First-principles data

Ag3PdF6 in P2_1/c, No. 14 / r²SCAN / m*_DOS (electrons) 3.3 m0 / effective conduction band density of states (300 K) 1.5e+20 per cm³ / ΔE to next CB (same spin) 0.00 eV / energy separation to the opposite-spin conduction band minimum 0.37 eV / hole effective mass 1.9 m0 / m_dh* 1.2 m0
Tb3WO6(BO3) in P6_3, No. 173, terbium antisite on the tungsten site (Tb_{W}) / HSE (remark: 4f levels left out) / (3-/-) level relative to the valence band maximum 1.93 eV / (3-/-) level's depth below the conduction band minimum 2.93 eV
KCo2O4 in Pmmn, No. 59 / r²SCAN+U / NN Co–O separation 1.87 Å / NN K–O separation 2.62 Å
cubic diamond (carbon), substitutional gadolinium (Gd_{C}) / DD-RSH-CAM / ZPL of the conduction-band-to-defect transition (initial charge state 0) 3.02 eV / mean phonon energy ħω for electron capture at q = 0 68 meV / 300 K emission peak width (FWHM) for capture of a CBM electron by the 0 charge state 0.41 eV